The (101) surface of MnFeGa (space group Pnma) (ending in Ga over Mn) was studied in r²SCAN, where its outward displacement of the outermost Ga atoms relative to the slab centre equals -0.05 Å.
The (100) surface plane of TiV2O4 (titanium vanadium oxide) (space group Fd-3m) (terminated by a half layer of V2O4, with Ti beneath) was studied in r²SCAN+U, where its outward displacement of the outermost V atoms relative to the slab centre equals -0.23 Å.
The (010) surface plane of CsSnSe3 (cesium tin selenide) (space group P-1) (Cs-terminated, with Se beneath) was studied in r²SCAN+rVV10, where its outward displacement of the outermost Cs atoms relative to the slab centre equals -0.02 Å.
Within r²SCAN, the (11-1) surface of SrCeI4 (space group C2/c) (ending in half a plane of I over I) is found to have an outward displacement of the outermost I atoms relative to the slab centre of -0.02 Å.
The (100) surface of BaZnOS (space group Cmcm) (ending in BaZnOS over BaZnOS) was studied in r²SCAN, where its outward displacement of the outermost O atoms relative to the slab centre equals -0.36 Å, its outward displacement of the outermost Zn atoms relative to the slab centre equals -0.34 Å, its outward displacement of the outermost Ba atoms relative to the slab centre equals -0.14 Å and its outward displacement of the outermost S atoms relative to the slab centre equals 0.17 Å.
Within r²SCAN, the (100) surface of Y2P4O13 (space group C2221) (ending in half a plane of O over 2 O (out of PO2), half a plane of Y2P2O4, P (out of PO2), half a plane of O and O) is found to have an outward displacement of the outermost O atoms relative to the slab centre of -0.15 Å.
The (100) surface plane of TiCu3 intermetallic (space group Pmmn) (TiCu3-terminated, with TiCu3 beneath) was studied in r²SCAN, where its outward displacement of the outermost Ti atoms relative to the slab centre equals -0.01 Å and its outward displacement of the outermost Cu atoms relative to the slab centre equals -0.04 Å.
The (100) surface plane of SrLaRh4 intermetallic (space group F-43m) (terminated by a half layer of Sr, with 2 Rh beneath) was studied in r²SCAN, where its outward displacement of the outermost Sr atoms relative to the slab centre equals 0.05 Å.
Within r²SCAN, a (10-11)-oriented CoSn-type RhPb surface (terminated by a half layer of Rh, with Pb beneath) is found to have an outward displacement of the outermost Rh atoms relative to the slab centre of -0.32 Å.
a (120)-oriented LT-ZrMo2O8 surface (O-terminated, with O, O (out of MoO), a half layer of O, MoO, Mo (out of MoO), Zr and O beneath) was studied in r²SCAN, where its outward displacement of the outermost O atoms relative to the slab centre equals -0.55 Å.
The (10-10) surface plane of SrCaAu4 intermetallic (space group P6/mmm) (terminated by 2 Au, with SrCa beneath) was studied in r²SCAN, where its outward displacement of the outermost Au atoms relative to the slab centre equals -0.07 Å.
a (013)-oriented ZnMoTeO6 surface (space group P2_12_12) (terminated by a half layer of O, with a half layer of Te, O (out of ZnO2), a half layer of O, Mo, O, O, a half layer of O, ZnO (out of ZnO2), a half layer of Te, ZnO2, a half layer of O and Mo beneath) was studied in r²SCAN+rVV10, where its outward displacement of the outermost O atoms relative to the slab centre equals -0.13 Å.